First-principles data

formula, symmetry, theory, magnetic moment [μB/atom]
MgPtSi, Pnma, r2SCAN+rVV10, 0.00
AuScO2, P63/mmc, r2SCAN+rVV10, 0.00
Sc5NiTl3, P63/mcm, DFT (r2SCAN), 0.00
SrMn2Si2, I4/mmm, DFT-PBE, 0.00
K6Sb7As7, P3, DFT-PBE, 0.00
Na3TaO4, C2/m, DFT (r2SCAN), 0.00
Mg2MnTiO6, R3, DFT-PBE, 0.30
Mg6PdPt, P-6m2, DFT (r2SCAN), 0.00